Calculated properties

| Formula | Symmetry | Method | Relative energy ΔE of the lowest-energy competitor found (crystal = 0, energies and relaxed geometries from the same ML force field) [meV atom⁻¹] |
|---|---|---|---|
| NdSbTe | P4/nmm | the learned potential PET-OMat | 25 |